According to r2SCAN+rVV10, TlBi3 (Im-3m) has a current spin polarization (I_maj − I_min)/(I_maj + I_min) of 0.00 %, an rms Fermi velocity of 13.41 10⁵ m/s, a minimum directional plasma frequency of 9.12 eV, a ρ0λ of 8.3 10⁻¹⁶ Ω m², a (ρλ)_min (best transport axis) of 8.3 10⁻¹⁶ Ω m² and a worst-axis ρλ product of 8.3 10⁻¹⁶ Ω m².